## CuAgTlAlS<sub>4</sub> in I-4
DFT-PBEsol results
elastic Debye temperature: 251.5 K